Within r²SCAN, intermetallic MgCu4In (F-43m, no. 216) is found to have an isochoric heat capacity (50 K) of 46.2 J/(mol K), an isochoric heat capacity (100 K) of 99.0 J/(mol K), an isochoric heat capacity (200 K) of 133.2 J/(mol K), an isochoric heat capacity (298 K) of 141.6 J/(mol K), an isochoric heat capacity (600 K) of 147.6 J/(mol K) and an isochoric heat capacity (1000 K) of 148.8 J/(mol K).